Q: What does r2SCAN shifted to the HSE06 gap give for ScTaSi2O8 in I-4m2?
A: The long-wavelength refractive index is 1.93, the electronic contribution to the dielectric constant is 3.73, the RI at 589 nm is 1.96, the double refraction at long wavelengths is 0.061, the birefringence Δn at 589 nm is 0.062 and the V-number is 44.

Q: What does r2SCAN meta-GGA give for the (001) face of Fe3Co in P4/mmm (top layer FeCo, then 2 Fe)?
A: The work function φ is 3.74 eV.

Task: estimate the r2SCAN meta-GGA result for CrSiSe2F in P4/mmm.
Answer: enthalpy of formation -0.66 eV/atom

Task: estimate the r2SCAN meta-GGA result for KUO2(NO3)3 in C2/c.
Answer: G 4.7 GPa, modulus of elasticity 12.6 GPa, transverse contraction ratio 0.35, density 3.55 g/cc, bulk modulus B 13.5 GPa and elastic anisotropy index Aᵁ 3.6

Q: What does r2SCAN meta-GGA give for Y5BS4 in I4/m?
A: The electric field gradient Vzz at B is 0.49 ×10²¹ V/m², the (Vxx − Vyy)/Vzz at the B site is 0.00, the magnitude of the B quadrupole coupling constant is 0.481 MHz, the B NQR frequency ν_NQR (highest line) is 0.241 MHz, the electric field gradient Vzz at S is 1.38 ×10²¹ V/m² and the (Vxx − Vyy)/Vzz at the S site is 0.46.

Task: estimate the HSE06 hybrid DFT result for Fr2YbCl4 in I4/mmm.
Answer: theoretical Eg (direct) 2.47 eV, theoretical band gap with SOC 1.84 eV and theoretical smallest same-k valence-to-conduction gap with SOC 1.84 eV

Q: What does r2SCAN meta-GGA give for the (101) face of Fe4Pt in I4/m (top layer Fe, then Fe and Pt)?
A: The azimuthally averaged tensile surface stress is 3.7 N/m.

Q: What does diffusion Monte Carlo on cohesion (with LDA's fixed nodes) give for Sr3Al2N4 in Pnna?
A: The DMC cohesive energy is 4.68 eV/atom.

Q: What does r2SCAN+rVV10 give for the (101) face of SbAsS3 in Pnma?
A: The surface energy γ is 0.25 J m-2.

Task: estimate the r2SCAN meta-GGA result for Ti4PdZn in P4/mmm.
Answer: interband contribution to ε2 at 0.5 eV 45, interband contribution to ε2 at 0.75 eV 33, interband contribution to ε2 at 1 eV 34, interband contribution to ε2 at 1.25 eV 35, interband contribution to ε2 at 1.5 eV 36 and interband contribution to ε2 at 2 eV 25

Q: What does r2SCAN meta-GGA give for Pr4C2Cl5 in Immm?
A: The density of states at the Fermi level is 0.18 per eV per atom.

Task: estimate the SevenNet-l3i5+D3(BJ) (machine-learned potential) result for ordered K0.4Na0.6Br in C2/m (remark: without LO-TO splitting).
Answer: highest Γ-point phonon frequency 204 cm^-1

Task: estimate the DFT-LDA result for the (110) surface of Au3Ag7 in C2/m (7.8 Å film).
Answer: theoretical VBM–CBM gap 0.00 eV

Task: estimate the r2SCAN+rVV10 result for amorphous B56Si23Ca21 oxide (remark: a learned potential made the glass; the cells have voids).
Answer: constant-volume specific heat (harmonic approximation, 500 K) 1.06 kJ/(kg K) and constant-volume specific heat (harmonic approximation, 600 K) 1.13 kJ/(kg K)

Q: What does r2SCAN meta-GGA give for double perovskite Ca2GdTaO6?
A: The enthalpy of formation is -3.43 eV/atom.

Task: estimate the r2SCAN meta-GGA result for Ti3NiSi3 in C2/m.
Answer: average Bader charge of Ti 1.32 e, average Bader charge of Ni -1.04 e and average Bader charge of Si -0.97 e